- Ca₄Au₃In in Pmmm: DFT (r2SCAN) bulk modulus B0 51 GPa